Simulation summary

| compound | symmetry | method | result |
|---|---|---|---|
| LuPd2Si | Pnma | r2SCAN | interband ε2 at 3 eV 11; interband ε2 at 5 eV 6.8 |
| Mg₅VRh₆ | Cmmm | r2SCAN | interband ε2 at 3 eV 14; interband ε2 at 5 eV 5.8 |
| Sr₃Pt₃Zn₂ | Cmcm | r2SCAN | interband ε2 at 0.5 eV 57; interband ε2 at 0.75 eV 47; interband ε2 at 1 eV 35; interband ε2 at 1.25 eV 23; interband ε2 at 1.5 eV 19; interband ε2 at 2 eV 15 |
| Cu₂AuInS₄ | I4̄2m | r2SCAN | interband ε2 at 0.5 eV 39; interband ε2 at 0.75 eV 20; interband ε2 at 1 eV 8.1; interband ε2 at 1.25 eV 3.2; interband ε2 at 1.5 eV 1.3; interband ε2 at 2 eV 0.54 |
| Sr₂La₄Bi₃N₂ | I4/mmm | r2SCAN+rVV10 | interband ε2 at 3 eV 13; interband ε2 at 5 eV 9.0 |
| Sc₄Ni₂Pd | R3̄m | r2SCAN | interband ε2 at 0.5 eV 60; interband ε2 at 0.75 eV 52; interband ε2 at 1 eV 33; interband ε2 at 1.25 eV 20; interband ε2 at 1.5 eV 14; interband ε2 at 2 eV 11 |
| Ti₂Rh₃Ga | P3̄m1 | r2SCAN | interband ε2 at 0.5 eV 57; interband ε2 at 0.75 eV 31; interband ε2 at 1 eV 22; interband ε2 at 1.25 eV 22; interband ε2 at 1.5 eV 21; interband ε2 at 2 eV 17 |
| YPt₂Sn | P2₁/m | r2SCAN | interband ε2 at 3 eV 11; interband ε2 at 5 eV 7.3 |
| Ce₂WMoN₆ | P2₁/c | r2SCAN | interband ε2 at 0.5 eV 35; interband ε2 at 0.75 eV 23; interband ε2 at 1 eV 20; interband ε2 at 1.25 eV 15; interband ε2 at 1.5 eV 8.3; interband ε2 at 2 eV 14 |
| NbV₂Rh | Ama2 | r2SCAN | interband ε2 at 3 eV 17; interband ε2 at 5 eV 13 |
| Ca₂Pt₄Ga₃ | Cmce | r2SCAN | interband ε2 at 0.5 eV 86; interband ε2 at 0.75 eV 65; interband ε2 at 1 eV 51; interband ε2 at 1.25 eV 32; interband ε2 at 1.5 eV 24; interband ε2 at 2 eV 15 |
| LaGeF | Cmcm | r2SCAN | interband ε2 at 0.5 eV 3.7; interband ε2 at 0.75 eV 2.0; interband ε2 at 1 eV 7.5; interband ε2 at 1.25 eV 8.6; interband ε2 at 1.5 eV 8.1; interband ε2 at 2 eV 13 |
| Ni₄PdSe₈ | C2/m | r2SCAN | interband ε2 at 0.5 eV 69; interband ε2 at 0.75 eV 45; interband ε2 at 1 eV 36; interband ε2 at 1.25 eV 30; interband ε2 at 1.5 eV 28; interband ε2 at 2 eV 16 |
| Ba₄Ag₂N | I4/mmm | r2SCAN | interband ε2 at 0.5 eV 40; interband ε2 at 0.75 eV 25; interband ε2 at 1 eV 14; interband ε2 at 1.25 eV 5.8; interband ε2 at 1.5 eV 3.4; interband ε2 at 2 eV 7.4 |
| ZrIrGe | Pnma | r2SCAN | interband ε2 at 0.5 eV 22; interband ε2 at 0.75 eV 13; interband ε2 at 1 eV 14; interband ε2 at 1.25 eV 26; interband ε2 at 1.5 eV 25; interband ε2 at 2 eV 21 |
| Sc₆AsTe₃S₂ | C2/m | r2SCAN | interband ε2 at 3 eV 6.4; interband ε2 at 5 eV 7.8 |
| LaSc2Pd9 | P4/mmm | r2SCAN | interband ε2 at 3 eV 16; interband ε2 at 5 eV 9.0 |
| Pd₅InBi₂ | I4/mmm | r2SCAN | interband ε2 at 3 eV 11; interband ε2 at 5 eV 7.6 |
| Ba₂Au₆InAl | C2/m | r2SCAN | interband ε2 at 3 eV 6.0; interband ε2 at 5 eV 4.5 |
| Y₄AuTe₃ | Cmmm | r2SCAN+rVV10 | interband ε2 at 3 eV 5.6; interband ε2 at 5 eV 9.1 |
| Mg₅Ag₄Al₄ | I4/m | r2SCAN | interband ε2 at 0.5 eV 162; interband ε2 at 0.75 eV 98; interband ε2 at 1 eV 55; interband ε2 at 1.25 eV 36; interband ε2 at 1.5 eV 30; interband ε2 at 2 eV 21 |
| La₃Ga₃Al₂ | Cmcm | r2SCAN | interband ε2 at 3 eV 13; interband ε2 at 5 eV 8.8 |
| BaPd₂SnSb | P4/nmm | r2SCAN | interband ε2 at 0.5 eV 38; interband ε2 at 0.75 eV 30; interband ε2 at 1 eV 30; interband ε2 at 1.25 eV 29; interband ε2 at 1.5 eV 20; interband ε2 at 2 eV 10 |
| La₂MgCu₃Zn₄ | P4̄m2 | r2SCAN | interband ε2 at 3 eV 7.0; interband ε2 at 5 eV 4.8 |